DFT results

With PBEsol, quasi-harmonic to first order, at constant pressure, we obtain for tetragonal BeSiZr [I41md, no. 109] a heat capacity at constant pressure at 300 K by PBEsol of 58.8 J/(mol K).